First-principles data

Compound, Symmetry, Theory, Absorption of a small sphere in water (400 to 700 nm) [μm²/μm³], Absorption of a small sphere in water (700 to 1350 nm) [μm²/μm³]
YSc5Mg6, "Immm, no. 71", r2SCAN, 24, 6.7
Hf4GaC2, "Cmcm, no. 63", r2SCAN, 14, 7.3
Ba2SrPd4Bi3, "P-4m2, no. 115", r2SCAN+rVV10, 19, 7.3
BaPt2P2, I4/mmm, r2SCAN, 23, 8.9
Ba2AcPaN4, P2/m, r2SCAN, 6.0, 2.5
ZrTiCN, "R3m, no. 160", r2SCAN, 14, 16
BaPdAgSn2, "P4/nmm, no. 129", r2SCAN, 33, 6.0
Sc3Co2In, "P4/mmm, no. 123", r2SCAN, 12, 7.3
SmNiSi3, "Cmmm, no. 65", r2SCAN, 12, 5.4
ZrRu3C, "Pm-3m, no. 221", r2SCAN, 4.6, 4.4
Zr2GeSi, P21/m, r2SCAN, 14, 5.7
Ti4CuAlC2, "P-6m2, no. 187", r2SCAN, 13, 6.9
Rh2Ir3S8, "C2/m, no. 12", r2SCAN, 11, 4.5
DyCu2Ge2, I4/mmm, r2SCAN, 16, 5.5
Ir2Al5, "Cccm, no. 66", r2SCAN, 13, 6.7
Pd2ZnAl2, "P4/mbm, no. 127", r2SCAN, 12, 6.2
LaNiSb, "P-6m2, no. 187", r2SCAN, 16, 6.2
TlCuScSe3, P21/m, r2SCAN+rVV10, 6.9, 11
SrAu4Sn12, "Im-3, no. 204", r2SCAN, 11, 2.8
ErNi10Si2, "P4/nmm, no. 129", r2SCAN, 15, 4.5
La2C2Cl, "C2/c, no. 15", r2SCAN, 31, 5.2
Ca3YPd8, "R3m, no. 160", r2SCAN, 20, 5.1
ScAu2Zn, "P4/mmm, no. 123", r2SCAN, 20, 4.9
TiOs3Be8, "P3m1, no. 156", r2SCAN, 11, 4.4
Th2Rh5Ge2, "P4/mmm, no. 123", r2SCAN, 15, 3.8
Mg2Co5B4, "Fmmm, no. 69", r2SCAN, 16, 5.3
La2Ni4AlSi, "P-3m1, no. 164", r2SCAN, 20, 6.2
Ni3Cu, P63/mmc, r2SCAN, 17, 3.7
CoPd2S4, "Imma, no. 74", r2SCAN, 16, 4.8
cobalt(IV) oxide, "Pnnm, no. 58", r2SCAN+U, 11, 5.2
Ag2AuSnTe4, "I-42m, no. 121", r2SCAN+rVV10, 12, 11
Sr2MgSn6, "P-3m1, no. 164", r2SCAN, 12, 4.4